DFT results

Sc2Hf3N4 (P-3m1); r2SCAN; conventional cell volume: 114.9 Å³; number of atoms in the cell: 9
Sc2HfPt3 (Immm); SevenNet-l3i5 (machine-learned potential); volume of the conventional unit cell: 228.7 Å³; number of atoms in the cell: 12
half-Heusler NiMnSb (F-43m); PBE; cell volume: 206.3 Å³; number of formula units Z: 4
titanium dioxide (TiO2) (Pnma); Buckingham (force field) (remark: doubtful: it relaxed to a cell whose proportions differ from the given one's by over 8%); cell volume: 205.3 Å³; number of formula units Z: 4
Ba3Pd3Ga (C2/m); r2SCAN; unit cell volume: 822.9 Å³; number of atoms in the cell: 28; volume per atom: 29.39 Å³
SrAg3AlGa (P6_3/mmc); SCAN+rVV10; unit cell volume: 241.6 Å³; number of formula units Z: 2
Ag2ZnPbS4 (I-4); SevenNet-0 (machine-learned potential); unit cell volume (Z = 2): 390.1 Å³
HfSnTe3S (P-1); rVV10 (remark: doubtful: it relaxed to a cell whose proportions differ from the given one's by over 8%); unit-cell volume: 376.6 Å³; number of atoms in the cell: 12; volume per atom: 31.38 Å³
Ga3NP2 (P3m1); PBEsol; unit cell volume (Z = 1): 102.5 Å³
La4CoPdI2 (P2/m); r²SCAN+rVV10; unit cell volume: 250.6 Å³; number of formula units Z: 1
BiCd2InO6 (R3); r2SCAN; unit cell volume (hexagonal axes, 30 atoms): 408.6 Å³
V7Cu (I4/mmm); PET-OMat-S (machine-learned potential); unit cell volume (16 atoms): 212.8 Å³
MnFeSi4 (P4/mmm); MACE-MPA-0 (machine-learned potential); cell volume: 77.16 Å³; number of formula units Z: 1
Sr2In3GaS8 (P222); r2SCAN; volume of the conventional unit cell: 359.8 Å³; number of formula units Z: 1
Ag6InSn2 (C2/m); rMS-RPBEl; volume of the conventional unit cell (18 atoms): 370.9 Å³
potassium cyanide (KCN) (Cc); HSE06 (remark: doubtful: the cell isn't fully relaxed); cell volume: 279.2 Å³; number of atoms in the cell: 12